LDA run on rhombohedral B2AsSb [R3m] finished: volume of the conventional unit cell (hexagonal axes) = 186.2 Å³, number of formula units Z = 3, volume per atom = 15.52 Å³
r2SCAN run on tetragonal Mg3Zn12SiTe16 [I-4m2] finished: volume of the conventional unit cell = 1922 Å³, number of formula units Z = 2, volume per atom = 30.03 Å³
r2SCAN run on tetragonal cesium lithium telluride (CsLiTe) [P4/nmm] finished: volume of the conventional unit cell = 213.4 Å³, number of formula units Z = 2
PBE0 run on rhombohedral indium fluoride (InF3) [R-3c] finished: volume of the conventional unit cell (hexagonal axes, 24 atoms) = 394.8 Å³, volume per atom = 16.45 Å³
r2SCAN run on orthorhombic Ni-Al compound Ni5Al [Pmmn] finished: volume of the conventional unit cell (12 atoms) = 129.7 Å³
r2SCAN run on La2CoGa10 [I4/mmm] finished: volume of the conventional unit cell (Z = 2) = 489.9 Å³
PBEsol run on monoclinic yttrium scandium gallium nitride (YSc2GaN4) [Cm] finished: volume of the conventional unit cell = 187.1 Å³, number of atoms in the cell = 16
r2SCAN run on Ba4Zn5Bi [C2/m] finished: volume of the conventional unit cell = 625.5 Å³, number of formula units Z = 2, volume per atom = 31.28 Å³
SevenNet-0 (machine-learned potential) run on Zn3SSeTe [P3m1] finished: volume of the conventional unit cell = 145.9 Å³, number of formula units Z = 1
PET-OMat-S (machine-learned potential) run on YAlBN3 [P3m1] finished: volume of the conventional unit cell (Z = 2) = 138.0 Å³
WC run on β-TeO3 finished: volume of the conventional unit cell (hexagonal axes, Z = 6) = 277.0 Å³, volume per atom = 11.54 Å³
r²SCAN+rVV10 run on monoclinic Sb2B9N9HBr3 [C2] finished: volume of the conventional unit cell = 1390 Å³, number of atoms in the cell = 96, volume per atom = 14.48 Å³
r2SCAN run on monoclinic Ca-Ir-Rh-Ag compound Ca2IrRhAg [Cm] finished: volume of the conventional unit cell (10 atoms) = 211.8 Å³
PET-OMat-S (machine-learned potential) run on orthorhombic YURh4B4C2 [Cmmm] finished: volume of the conventional unit cell (24 atoms) = 295.9 Å³, volume per atom = 12.33 Å³
HSE06+D3 run on monoclinic ZrTe2Br2 [C2/m] finished: volume of the conventional unit cell (20 atoms) = 573.6 Å³
r²SCAN+rVV10 run on orthorhombic thallium barium bromide (TlBaBr3) [Cmcm] finished: volume of the conventional unit cell = 756.8 Å³, number of formula units Z = 4
rVV10 run on monoclinic C2N4O4Te3 [C2/c] finished: volume of the conventional unit cell = 897.8 Å³, number of formula units Z = 4
EAM (force field) run on PdCu2Ag [P4/mmm] finished: volume of the conventional unit cell (4 atoms) = 56.49 Å³
PET-MAD-S 1.6 (machine-learned potential) run on orthorhombic tungsten molybdenum sulfide (W2MoS9) [Cmmm] finished: volume of the conventional unit cell (Z = 2) = 654.9 Å³
HSE06 run on orthorhombic Zn5S3SeTe [Imm2] finished: volume of the conventional unit cell (20 atoms) = 445.0 Å³
vdW-DF-cx run on monoclinic manganese chromium oxide (Mn2CrO4) [C2/c] finished: volume of the conventional unit cell = 297.2 Å³, number of atoms in the cell = 28
LDA run on monoclinic nickel zinc antimonide (Ni4ZnSb) [C2/m] finished: volume of the conventional unit cell = 143.3 Å³, number of formula units Z = 2
HSE06 run on monoclinic yttrium iridium germanide (Y2IrGe2) [C2/m] finished: volume of the conventional unit cell (20 atoms) = 412.4 Å³
PET-OMAD-S (machine-learned potential) run on monoclinic TiNbGe2Si2 [C2] finished: volume of the conventional unit cell = 178.9 Å³, number of atoms in the cell = 12
PET-OMAD-S (machine-learned potential) run on rhombohedral magnesium zinc oxide (Mg3ZnO4) [R-3m] finished: volume of the conventional unit cell (hexagonal axes, 24 atoms) = 227.1 Å³, volume per atom = 9.461 Å³
HSE06 run on triclinic sodium cadmium zirconium oxide (Na2Cd2ZrO5) [P-1] finished: volume of the conventional unit cell = 255.0 Å³, number of formula units Z = 2
PBEsol run on CaRuBN [P4/nmm] finished: volume of the conventional unit cell = 101.4 Å³, number of atoms in the cell = 8, volume per atom = 12.68 Å³
PBEsol run on beta-tridymite SiO2 finished: volume of the conventional unit cell (Z = 4) = 205.6 Å³
rVV10 run on cubic lithium copper titanium sulfide (LiCu3TiS4) [P-43m] finished: volume of the conventional unit cell (9 atoms) = 167.8 Å³
PBEsol run on rhombohedral titanium molybdenum boride (TiMo2B6) [R-3m] finished: volume of the conventional unit cell (hexagonal axes) = 230.3 Å³, number of atoms in the cell = 27
HSE06 run on orthorhombic Ca2InAsN4 [Pmn21] finished: volume of the conventional unit cell (Z = 2) = 243.7 Å³, volume per atom = 15.23 Å³
r²SCAN+rVV10 run on tetragonal CuGaGeS4 [I-4] finished: volume of the conventional unit cell = 276.8 Å³, number of formula units Z = 2